First-principles data

1. amorphous Al61Si21Y13Ti5 oxide: r²SCAN (remark: a learned potential made the glass) calculated bandgap energy with band tails included 3.784 eV